## clausthalite (PbSe)
r²SCAN and r²SCAN+rVV10 results
high-frequency dielectric constant ε_∞: 17.6
ε_ion: 180
n: 4.19
birefringence: 0.000
below-bandgap Fresnel reflectance: 0.378
high-frequency polarizability α_∞: 11.7 Å³ per formula unit
measured: electronic permittivity = 22.9 (NaCl type, 300 K), refractive index = 4.65 (at 1240 nm)

## monoclinic Ba2Ag2HfSe5 (C2/m)
r²SCAN and r²SCAN+rVV10 results
high-frequency dielectric constant ε_∞: 8.14
ε_ion: 25.4
n: 2.85
birefringence: 0.390
below-bandgap Fresnel reflectance: 0.231
high-frequency polarizability α_∞: 44.3 Å³ per formula unit

## monoclinic WO3 (P21/c)
r²SCAN results
high-frequency dielectric constant ε_∞: 5.30
min ω_opt(Γ): 40 cm-1
top of the phonon spectrum at Γ with the LO–TO correction applied: 1076 cm-1
mean wavenumber of the polar vibrational modes: 116 cm-1
measured: electronic permittivity = 5 (300 K)

## tetragonal ZnGaAlTe4 (I-4)
HSE06 results
high-frequency dielectric constant ε_∞: 7.89
n: 2.81
birefringence: 0.015
below-bandgap Fresnel reflectance: 0.226
high-frequency polarizability α_∞: 35.2 Å³ per formula unit

## HfMoO4 (I41/amd)
r²SCAN+U and HSE06 results
remark: has imaginary modes
high-frequency dielectric constant ε_∞: 5.61
n: 2.37
birefringence: 0.029
below-bandgap Fresnel reflectance: 0.165
high-frequency polarizability α_∞: 9.05 Å³ per formula unit
highest infrared-active longitudinal optical mode frequency: 651 cm-1

## TlMnCl3 (Pnma)
r²SCAN+U and HSE06 results
high-frequency dielectric constant ε_∞: 3.70
ε_ion: 14.7
n: 1.92
birefringence: 0.010
below-bandgap Fresnel reflectance: 0.100
high-frequency polarizability α_∞: 14.3 Å³ per formula unit
measured: TlMnCl3 (G0, cubic perovskite, Pm-3m): refractive index = 1.9459 (at 577 nm, 337 K)

## monoclinic TeSe2 (C2)
HSE06 results
high-frequency dielectric constant ε_∞: 13.4
n: 3.66
birefringence: 0.890
below-bandgap Fresnel reflectance: 0.325
high-frequency polarizability α_∞: 16.6 Å³ per formula unit

## MnSeO3 (P21/c)
r²SCAN+U and HSE06 results
high-frequency dielectric constant ε_∞: 3.18
ε_ion: 5.35
n: 1.78
birefringence: 0.058
below-bandgap Fresnel reflectance: 0.079
high-frequency polarizability α_∞: 7.53 Å³ per formula unit